W5Mo (space group No. 123) by DFT-PBEsol -> unit cell volume 93.74 Å³, number of formula units Z 1
Nb3Bi (space group No. 129) by DFT-r2SCAN -> volume of the unit cell 172.7 Å³, number of formula units Z 2
YNiCdSi2 (space group No. 119) by mBEEF -> unit cell volume (10 atoms) 171.0 Å³, volume per atom 17.10 Å³
TiVC2 (space group No. 123) by DFT-r2SCAN -> unit cell volume 37.92 Å³, number of atoms in the cell 4
ordered Sn0.1Ge0.9 (space group No. 44) by GFN1-xTB (tight binding) -> conventional cell volume (20 atoms) 499.8 Å³
HfMn2 (space group No. 166) by DFT-r2SCAN -> volume of the unit cell (hexagonal axes, Z = 6) 280.4 Å³
In7AlAs8 (space group No. 38) by DFT-PBEsol -> unit cell volume 879.2 Å³, number of formula units Z 2, volume per atom 27.48 Å³
half-Heusler HfNiSn (space group F-43m) by HSE06+D3 -> unit-cell volume (12 atoms) 215.3 Å³, volume per atom 17.94 Å³
C2H8AtN (space group C2/m) by rVV10 -> cell volume V (Z = 4) 557.5 Å³
Sn2Ge3C (space group P3m1) by DFT-HSE06 -> unit cell volume 134.1 Å³, number of atoms in the cell 6
AgTi4 (space group No. 139) by EAM (force field) -> unit cell volume (10 atoms) 179.2 Å³
LiFeZr2O6 (space group No. 38) by DFT-PBEsol (remark: not the ground state) -> unit cell volume (Z = 2) 275.7 Å³
LiMnN (space group F-43m) by DFT-PBE -> cell volume 116.8 Å³, number of formula units Z 4
ordered In0.6Al0.4N (space group No. 160) by PET-OMAD-S (machine-learned potential) -> cell volume V (hexagonal axes) 402.9 Å³, number of atoms in the cell 30
germanium monosulfide (space group No. 29) by r2SCAN+D4 -> volume of the conventional unit cell (Z = 4) 187.1 Å³
Ga3AlAs2Sb2 (space group No. 8) by DFT-r2SCAN -> volume of the unit cell 412.9 Å³, number of formula units Z 2
BiGeS4 (space group No. 121) by r2SCAN+rVV10 -> conventional cell volume (12 atoms) 307.0 Å³
CdSe (space group P42/mnm) by DFT-PBEsol -> cell volume 238.0 Å³, number of formula units Z 4
aluminum (space group No. 225) by vdW-DF-cx -> conventional cell volume (4 atoms) 65.62 Å³
Fe2Co2B (space group C2/m) by DFT-r2SCAN -> conventional cell volume (Z = 16) 796.8 Å³
BaMn2F6 (space group No. 162) by DFT-PBEsol -> volume of the conventional unit cell (Z = 1) 147.1 Å³
Ti2Mo5 (space group No. 139) by DFT-r2SCAN -> unit cell volume 218.8 Å³, number of formula units Z 2
CsPbAs (space group P63mc) by r2SCAN+rVV10 -> conventional cell volume 222.6 Å³, number of atoms in the cell 6, volume per atom 37.10 Å³
Bi14Te13S8 (space group No. 146) by r2SCAN+rVV10 -> cell volume V (hexagonal axes, 105 atoms) 3315 Å³
BaGe2Te5 (space group No. 227) by r2SCAN+rVV10 -> volume of the conventional unit cell (128 atoms) 4797 Å³
NbTiC (space group No. 156) by DFT-PBE -> cell volume (Z = 1) 40.76 Å³
Al5Sb4P (space group Cmc21) by r2SCAN+rVV10 -> conventional cell volume (40 atoms) 1086 Å³, volume per atom 27.15 Å³
hcp lithium (space group No. 194) by HSE03 -> volume of the unit cell (2 atoms) 41.33 Å³
Ca2PdVO5 (space group P-1) by PBE+U -> unit cell volume 220.3 Å³, number of formula units Z 2
Mg10ZnPb (space group No. 189) by DFT-PBEsol -> cell volume V (Z = 1) 264.9 Å³
YTc2 (space group No. 15) by DFT-r2SCAN -> cell volume 887.5 Å³, number of atoms in the cell 48
AgCuZnSiS4 (space group No. 82) by DFT-PBEsol -> conventional cell volume (16 atoms) 301.5 Å³